DFT-r2SCAN run on Ir3Ti2Zr3 (P63/mcm) finished: Vzz at the Zr nucleus = 2.94 ×10²¹ V/m², EFG asymmetry (Zr) = 0.64, magnitude of CQ(Zr) = 12.5 MHz, highest zero-field quadrupole resonance frequency of the Zr nuclei = 3.51 MHz, Vzz at the Ti nucleus = 2.86 ×10²¹ V/m², EFG asymmetry (Ti) = 0.00
DFT-PBEsol run on cubic HgTe (F-43m), temperature: 300 finished: relative contribution of four-phonon processes to the scattering of heat-carrying modes at room temperature, from the Boltzmann transport equation with the PBEsol functional = 64.0 %, mean free path at which the normalised cumulative κph reaches 0.5 at room temperature in PBEsol BTE calculations = 92.1 nm
DFT-r2SCAN run on Na4Au2PSb (Amm2) finished: atomic volume = 23.6 A^3/atom
r2SCAN+DMFT at 600 K with a fixed double counting, paramagnetic run on Fe8Be8AlSi7 (I4mm), double counting: fixed, bands: r2scan, kelvin: 600 finished: energy gap from paramagnetic DMFT = 0.0 eV, DFT+DMFT mass enhancement factor = 1.07, Sommerfeld coefficient γ per formula unit from DMFT = 18.8 mJ/(mol K²), largest screened local moment along one axis from paramagnetic DMFT = 0.06 Bohr magnetons, highest DMFT-calculated instantaneous local moment along the quantization axis = 1.50 Bohr magnetons
r2SCAN+rVV10 run on PdH2I4 (P-1) finished: ΔE_hull = 60 meV/atom, cohesive energy of the solid = 2.19 eV per atom, crystal density = 4.83 g/cm³, DFT+SOC formation energy = -0.050 eV per atom
DFT-r2SCAN run on IrGaSrO6 (P312) finished: net magnetization = 0.00 μ_B/atom
DFT-r2SCAN run on CoYS3 (Pnma) finished: electron DOS mass mde = 3.9 m₀, effective conduction band density of states (300 K) = 1.9e+20 cm⁻³, energy separation to the next conduction band = 0.00 eV, hole effective mass mp* = 0.55 m₀, mdh* = 0.69 m₀, effective density of states in the valence band at room temperature = 1.4e+19 cm⁻³
DFT-r2SCAN run on AgGa2Al9 (P4/mmm) finished: volume-specific absorption cross-section σ_abs/V of a small sphere in H₂O (400–700 nm) = 2.6 μm²/μm³, volume-specific absorption cross-section σ_abs/V of a small sphere in H₂O (700–1350 nm) = 0.58 μm²/μm³
r2SCAN+U run on CoLuO3 perovskite (Pnma) finished: hole eff. mass (a direction) = 3.9 m₀, hole effective mass along the c axis = 8.3 m₀, mh* along b = 9.9 m₀
rSCAN run on β-V2O5, +2% biaxial strain in the (001) plane finished: calculated Eg = 1.58 eV [experiment: unstrained V2O5 (Pmmn): band gap = 2.24 eV (single crystal, semiconducting state)]
PET-MAD-S 1.6 (machine-learned potential) run on K5AgO2Po (P4/mmm) finished: C44 = 6.94 GPa, ν_VRH = 0.305, longitudinal wave velocity of the polycrystalline aggregate = 3.359 km s⁻¹, polycrystalline transverse sound velocity = 1.779 km s⁻¹, Debye temperature derived from elastic moduli = 190.1 K
DFT-HSE06 run on CdRb2CsF6 (P-1) finished: calculated direct band gap = 0.42 eV
DFT-r2SCAN run on SnCr4AgSe8 (F-43m), at 600 K finished: third-order force as a percentage of the second-order force for classical thermal displacements = 27, Γ_4ph as a percentage of Γ_total for heat-carrying phonons = 13, off-diagonal contribution to lattice thermal conductivity in percent = 12
optPBE-vdW run on CdPb2O2Cl2 (C2/m) finished: E_f = -1.39 eV per atom
PET-OMAD-S+D3(BJ) (machine-learned potential) run on ScSe2 (P-1), isolated sheet, 3 layers finished: cleavage energy = 0.76 J m-2
DFT-HSE06 run on tetragonal GeO2, Sb-vacancy pair (Sb(Ge)–v(Ge)) (remark: the host may rearrange around Sb_Ge–v_Ge(+3); a lower state of Sb_Ge–v_Ge(+3) may be missing; v_Ge(0) can rearrange into a lower defect; the host may rearrange around v_Ge(0); v_Ge can rearrange into a lower defect) finished: association energy (energy cost of separating the pair) for (Sb(Ge)–v(Ge))^••• from Sb(Ge)^• + v(Ge)^× + 2 h⁺ = 1.53 eV
r2SCAN with HSE06 band edges run on MgP4 (P21/c), C on the P site, site 4e at 0.25 0.21 0.75, in the growth that favours it most finished: E_f(q = 0, EF = E_VBM) = 2.66 eV, E_f(q = -1, EF = E_VBM) = 2.70 eV
DFT-r2SCAN run on beta-Ga2O3 (C2/m), In-Si pair (In(Ga)–Si(Ga)) finished: minimum energy found with respect to the nearest pair for charge +1 and defect–defect distance 4.47 Å = 0.07 eV
DFT-r2SCAN run on MnV12Si3 (Pmmm) finished: saturation magnetization = 0.054 T, DOS spin polarization at EF = -22 %
SevenNet-0 (machine-learned potential) run on Mo3Ge2Si4 (I4/mmm), (110) facet, 9.1 Å film finished: surface energy γ = 0.92 J m-2
DFT-r2SCAN run on SnIn5Ru6 (Cmmm) finished: atomic volume = 16.5 A^3/atom
evGW@r2SCAN run on HgBa2As2 (Cmc21) finished: calculated minimum direct energy gap = 0.498 eV
SevenNet-0 (machine-learned potential) run on Al3InAsSb3 (R3m), on the lattice of InAl3PSb3 finished: lowest zone-center optical phonon frequency (negative if imaginary) = 35.49 cm⁻¹
r2SCAN+rVV10 run on Hf2SbSe2 (R-3m), Mössbauer hyperfine parameters of 121Sb finished: Sb Mössbauer shift δ (w.r.t. InSb) = 1.91 mm/s, Sb quadrupole interaction eQV_zz = 1.70 mm/s, Vzz at the Sb nucleus = -3.88 ×10²¹ V/m², EFG asymmetry (Sb) = 0.00
DFT-r2SCAN run on ZrNF (P21/c), (100) facet, terminated by F over Zr finished: surface energy γ = 0.85 J m-2
r2SCAN+rVV10 run on NbSe2 (R-3m) finished: L* (CIELAB colour) = 60, CIE 1976 a* coordinate = 10, CIELAB b* = 10, C* = 14
HSEsol run on BaPt3Ag2 (P6/mmm) (remark: without LO-TO splitting) finished: highest optical phonon frequency at Γ = 214 cm⁻¹
r2SCAN+rVV10 run on orthorhombic Y3TaO7 (110) covered by tetragonal titanium aluminide (101) (remark: this method failed a lab check: work of separation) finished: work of separation (WoS) = 1.92 J m-2
EV93 run on Xe (P63/mmc) finished: effective mass of electrons = 0.47 m₀
DFT-r2SCAN run on Na8Ca2Zr26N39 (P1) finished: E_f = -1.62 eV per atom
PET-OMat-S (machine-learned potential) run on Pt3Ti5 (P4/mmm) finished: E_f = -0.72 eV per atom
DFT-r2SCAN run on FeMnZr2 (P4/mmm) finished: E_f = 0.00 eV per atom